Computed values

DFT (r2SCAN) gives Pb5ZnSTe5 (P3m1) an atomic volume of 40.7 Å3/atom.

DFT (r2SCAN) predicts that Mg3NiPt12 (P4/mmm) has an atomic volume of 14.9 Å3/atom.

r2SCAN-L gives HfTi2Au2NiAl3 (Amm2) an atomic volume of 16.4 Å3/atom.